Simulation summary

Q: What does PBEsol give for rock-salt AgCl in Fm-3m?
A: The volume of the unit cell is 161.4 Å³, the number of atoms in the cell is 8 and the volume per atom is 20.17 Å³.